r²SCAN run on tetragonal TbIr4B4 in P4_2/n, #86, (1 1 0) facet, IrB termination above IrB and, on the other side, Ir termination above B finished: mean surface excess energy per unit area = 2.22 J m-2, isotropic part of the mean tensile surface stress = 0.9 N/m
r²SCAN run on rhombohedral Zr3Pt4 in R-3, #148, (10-11) facet, Zr termination above Pt and Pt finished: mean surface excess energy per unit area = 1.91 J m-2, isotropic part of the mean tensile surface stress = 1.9 N/m
r²SCAN run on MgNbPd6 in P4/mmm, (101) surface, ending in half a plane of MgPd over 2 Pd finished: mean surface excess energy per unit area = 1.97 J m-2, isotropic part of the mean tensile surface stress = 1.6 N/m
r2SCAN+rVV10 run on monoclinic Cu3O2(AsF6) in C2/m, #12, (1 0 0) facet, 2 F termination above F and, on the other side, O termination above 2 Cu finished: mean surface excess energy per unit area = 0.63 J m-2, isotropic part of the mean tensile surface stress = 0.2 N/m
r²SCAN run on orthorhombic Ba2Cu3P4 in Ibam, #72, (1 1 0) facet, Ba termination above P and, on the other side, P termination above 2 Cu finished: mean surface excess energy per unit area = 0.59 J m-2, isotropic part of the mean tensile surface stress = 0.6 N/m
r²SCAN run on tetragonal MgVRhIr in P4mm, #99, (1 0 0) facet, RhIr termination above MgV and, on the other side, MgV termination above RhIr finished: mean surface excess energy per unit area = 2.37 J m-2, isotropic part of the mean tensile surface stress = -0.2 N/m
r²SCAN run on cubic Ga8As7P in F-43m, #216, (1 0 0) facet, half a layer of Ga termination above As3P and, on the other side, half a layer of Ga termination above 4 As finished: mean surface excess energy per unit area = 1.00 J m-2, isotropic part of the mean tensile surface stress = 0.0 N/m
r²SCAN run on rhombohedral BaIr2Cu in R3m, #160, (01-12) facet, BaIr termination above Ir and, on the other side, Cu termination above Ir finished: mean surface excess energy per unit area = 1.42 J m-2, isotropic part of the mean tensile surface stress = 1.1 N/m
r²SCAN run on Hf5CN4 in R-3m, (0001) surface, ending in N over Hf, N and Hf and, on the other side, ending in Hf over C finished: mean surface excess energy per unit area = 2.60 J m-2, isotropic part of the mean tensile surface stress = -2.0 N/m
r2SCAN+rVV10 run on rhombohedral Ga7Te10 in R32, #155, (01-12) facet, 2 Te termination above 2 Ga and, on the other side, 2 Ga termination above Te finished: mean surface excess energy per unit area = 0.56 J m-2, isotropic part of the mean tensile surface stress = -0.1 N/m
r²SCAN run on cubic SrIrP in P2_13, #198, (1 1 1) facet, half a layer of Sr termination above P and, on the other side, half a layer of Sr termination above Ir finished: mean surface excess energy per unit area = 1.31 J m-2, isotropic part of the mean tensile surface stress = 0.3 N/m
r²SCAN run on IrSn4 in P3121, (10-10) surface, ending in 2 Sn over Sn and, on the other side, ending in Sn over Ir finished: mean surface excess energy per unit area = 0.90 J m-2, isotropic part of the mean tensile surface stress = 0.6 N/m
r2SCAN+rVV10 run on orthorhombic Ba3SiO in Imma, #74, (0 1 1) facet, Ba termination above O and, on the other side, Si termination above 2 Ba finished: mean surface excess energy per unit area = 0.82 J m-2, isotropic part of the mean tensile surface stress = 0.5 N/m
r²SCAN run on tetragonal Sc2Mg2CuAu2Zn in P-4m2, #115, (1 0 1) facet, CuZn termination above 2 Sc and, on the other side, 2 Mg termination above 2 Au finished: mean surface excess energy per unit area = 1.29 J m-2, isotropic part of the mean tensile surface stress = 0.5 N/m
r²SCAN run on orthorhombic Mg5In3 in Fmmm, #69, (1 1 1) facet, In termination above Mg and, on the other side, Mg termination above In, Mg and In finished: mean surface excess energy per unit area = 0.69 J m-2, isotropic part of the mean tensile surface stress = 1.0 N/m
r²SCAN run on tetragonal Ti3Te in I-4, #82, (1 0 1) facet, Ti termination above Ti and Ti and, on the other side, Te termination above Te and Ti finished: mean surface excess energy per unit area = 1.21 J m-2, isotropic part of the mean tensile surface stress = 1.6 N/m